[DFT-HSE06] Ga2 Ge1 S1 in #122, under an applied pressure of 4 GPa: atomic volume = 21 Å^3/atom
[DFT-r2SCAN] Y2Ti3O9 in P212121: atomic volume = 12 Å^3/atom
[Stillinger-Weber (force field)] Cd1 S1 Se2 Te1 Zn3 in #1, uniaxial strain ε = +1.6% along [001]: atomic volume = 25 Å^3/atom
[DFT-HSE06] Cr1 F6 Tl1 in #148: atomic volume = 14 Å^3/atom
[DFT-PBEsol] Ag1 F5 Rb2 in #123, uniaxial strain ε = -1.5% along [100]: atomic volume = 19 Å^3/atom
[DFT-PBEsol] Al2 Ga3 In1 P6 in #156: atomic volume = 21 Å^3/atom
[DFT-r2SCAN] B2 PtAl in #221: atomic volume = 14 Å^3/atom
[DFT-r2SCAN] Si17 Y10 in #44: atomic volume = 20 Å^3/atom
[DFT-r2SCAN] Be2 Ge1 P4 Si1 in #82: atomic volume = 17 Å^3/atom
[DFT-r2SCAN] MgPt2Au in P4/mmm: atomic volume = 16 Å^3/atom
[DFT-r2SCAN] Dy1 O2 S1 Y1 in #156: atomic volume = 16 Å^3/atom
[rev-vdW-DF2] Hf1 Pt1 S6 V1 in #149: atomic volume = 20 Å^3/atom
[r2SCAN+rVV10] Ag1 Cl6 K5 in #12: atomic volume = 28 Å^3/atom
[DFT-r2SCAN] Cd2 Hg1 Se1 Te2 in #8: atomic volume = 33 Å^3/atom
[DFT-PBEsol] Bi4 Cs1 Pt2 Rb3 in #38: atomic volume = 37 Å^3/atom
[DFT-r2SCAN] Al5 Cu1 Se8 in #5: atomic volume = 24 Å^3/atom